DFT results

rhombohedral Mg3B4 [R-3m] by revTPSS => total spin moment 0.00 μB/formula unit
tetragonal WCo4Ni15 [P4/mmm] by DFT (r2SCAN) => total spin moment 0.00 μB/formula unit
MnZnPCl [R3m] by PBE+D3(BJ) (remark: not the ground state; doubtful: the k-mesh, or the interpolation on it, may be too coarse) => total spin moment 4.95 μB/formula unit
β-silver cadmium iodide [I-4] by r²SCAN+rVV10 => total spin moment 0.00 μB/formula unit
ZrSnSe3 [P21/m] by rev-vdW-DF2 => total spin moment 0.00 μB/formula unit
BiIr2O6 [P-31m] by DFT (r2SCAN) => total spin moment 0.00 μB/formula unit
tetragonal NbFe4 [I4/mmm] by DFT-PBEsol (remark: another spin order may be lower) => total spin moment 7.94 μB/formula unit
cubic magnesium ferrite [Fd-3m] by MGGAC (remark: not the ground state) => total spin moment 10.00 μB/formula unit
tetragonal BaGe2F [P4/nmm] by DFT-PBEsol => total spin moment 0.00 μB/formula unit
rhombohedral LiMgHfH5 [R3m] by DFT (r2SCAN) => total spin moment 0.00 μB/formula unit
Ca3AsSe [P3m1] by DFT (r2SCAN) => total spin moment 0.00 μB/formula unit
cubic Ti2TcOs [Fm-3m] by r²SCAN+rVV10 => total spin moment 0.00 μB/formula unit